Compound  Symmetry  System  Functional  Result
Zr3S3Se2Te  P3m1  -2.4% biaxial strain in the (0001) plane  r²SCAN+D3(BJ)+SOC  volume 24.0 Å³/atom
W3B2  P4/mbm, no. 127  gallium incorporated on the boron sublattice, 1 out of 12  SG4  density of states within about 0.4 eV of the Fermi level 0.453 states/eV per atom
MgCdZn2  I-4m2, no. 119  -  WC  density of states within about 0.2 eV of the Fermi level 0.321 states/eV per atom; mean Fermi velocity 11.88 10⁵ m/s
ZrTiAg  I4mm  -  HSE06 hybrid DFT  calculated band gap 0.00 eV